crystal	space group	case	method	remark	result
Pd2NiK3O6	C2/m, no. 12	-	r²SCAN+U	-	principal component of the electric field gradient at the nickel site -2.34 ×10²¹ V/m²; η_Q(Ni) 0.06; absolute value of the nuclear quadrupole coupling constant of nickel 9.16 MHz; Ni NQR frequency ν_NQR (highest line) 4.58 MHz
Zn2AgCa3	P4/mmm, no. 123	-	r²SCAN	-	bulk elastic modulus 38 GPa
amorphous Nd2O3/3C-SiC interface	-	-	r²SCAN with hybrid band edges	a learned potential made the glass; this method failed its lab check; 4f levels left out	CBO (Nd2O3 relative to 3C-SiC) 2.502 eV; VBO (barrier for holes) 0.229 eV
Rh (100) covered by TiC (100)	-	-	r²SCAN+rVV10	-	W_sep 3.59 J/m²; shortest distance across the interface 2.12 Å; contact potential difference Φ(TiC) − Φ(Rh) -0.582 eV
Li2MnZrO4	I-4m2	-	r²SCAN+U	-	volume 10 Å³ per atom
InPtZr6	Pm-3, no. 200	-	r²SCAN	-	volume 21 Å³ per atom
Ca2Ir3CuSn4	P-4m2	193Ir Mössbauer spectrum	r²SCAN	-	⟨δ⟩ relative to Ir metal 0.23 mm/s
Pd2CeGe2	I4/mmm, no. 139	-	r²SCAN	-	real part of the dielectric constant at a wavelength of 633 nm -4.7; ε″(633 nm) 11